Calculated properties

CsHg$_2$Bi in #62 | r2SCAN | conventional cell volume (16 atoms): 718.6 Å³ | volume per atom: 44.91 Å³
YInCl$_4$ in #15 | r²SCAN+rVV10 | unit-cell volume: 695.5 Å³ | number of atoms in the cell: 24 | volume per atom: 28.98 Å³
paraelectric LiTaO$_3$ | PBEsol | conventional cell volume (hexagonal axes): 317.9 Å³ | number of formula units Z: 6 | volume per atom: 10.60 Å³
La$_3$CuTiS$_7$ in #173 | r2SCAN | unit cell volume (24 atoms): 554.4 Å³
gamma-TiCu | PET-OMat-S (machine-learned potential) | cell volume V: 57.37 Å³ | number of atoms in the cell: 4
Hf$_2$TiSnO$_8$ in #3 | PBEsol | cell volume: 138.8 Å³ | number of atoms in the cell: 12
scheelite-type CaZnF$_4$ | LDA | volume of the conventional unit cell (24 atoms): 282.0 Å³
LaPd4Ag2 in I4/mmm | r2SCAN | unit-cell volume: 255.3 Å³ | number of atoms in the cell: 14 | volume per atom: 18.24 Å³
Hf$_3$Zr$_3$N$_8$ in #59 | HSE06 | unit cell volume: 335.4 Å³ | number of formula units Z: 2
Sr$_4$CoO$_5$ in #59 | r2SCAN | volume of the unit cell: 316.4 Å³ | number of atoms in the cell: 20 | volume per atom: 15.82 Å³
W$_2$InGaO$_8$ in #44 | PBEsol | volume of the conventional unit cell: 272.0 Å³ | number of atoms in the cell: 24
Hf$_2$TcFe$_3$ in #194 | PBE | unit-cell volume: 176.4 Å³ | number of formula units Z: 2
TaNb$_3$Sn$_2$O$_{12}$ in #1 | r2SCAN | unit-cell volume: 234.2 Å³ | number of formula units Z: 1 | volume per atom: 13.01 Å³
ZrNi$_2$Si$_2$ in #139 | PBEsol | cell volume (Z = 2): 134.1 Å³
spinel-type K$_2$Cd(CN)$_4$ | vdW-DF2 | unit cell volume (88 atoms): 2199 Å³
MnAlPb in #62 | HSEsol | unit cell volume (Z = 4): 251.5 Å³